At the r²SCAN+rVV10 level, Cs2 Se6 Tm2 U1 (space group No. 12) shows a max. spin moment in a sphere (excl. 4f moments) of 1.98 μ_B.